1T-SnSe2 (P-3m1)
functional: r2SCAN+rVV10
cell volume (3 atoms): 78.99 Å³

ordered WTe0.5S1.5 (Cm)
functional: r2SCAN+rVV10
cell volume: 241.7 Å³
number of atoms in the cell: 12

SnGe5 (Imm2)
functional: PET-OMAD-S (machine-learned potential)
cell volume: 295.4 Å³
number of atoms in the cell: 12
volume per atom: 24.62 Å³

glaserite-type K3NaSe2O8 (P-3m1)
functional: r2SCAN+rVV10
cell volume (14 atoms): 214.8 Å³

fcc La (Fm-3m)
functional: PBE
cell volume: 149.1 Å³
number of atoms in the cell: 4

LaCoN3 (C2/m)
functional: r²SCAN
cell volume: 314.2 Å³
number of atoms in the cell: 20

NbW (R-3m)
functional: SevenNet-0 (machine-learned potential)
remark: doubtful: it relaxed to a cell whose proportions differ from the given one's by over 8%
cell volume (hexagonal axes): 105.7 Å³
number of atoms in the cell: 6
volume per atom: 17.62 Å³

Ta2W5 (C2/m)
functional: PBEsol
cell volume (14 atoms): 226.0 Å³
volume per atom: 16.14 Å³

Li3In3SiTe4Se4 (P2)
functional: r2SCAN+rVV10
cell volume: 438.8 Å³
number of atoms in the cell: 15
volume per atom: 29.25 Å³

CdCl2-type NiCl2 (R-3m)
functional: vdW-DF3-opt2
cell volume (hexagonal axes): 173.1 Å³
number of formula units Z: 3
volume per atom: 19.23 Å³

Sn2Ge7Si (P1)
functional: PBEsol
cell volume: 246.5 Å³
number of formula units Z: 1

AgCuSn (R3m)
functional: r²SCAN
cell volume (hexagonal axes, Z = 3): 165.1 Å³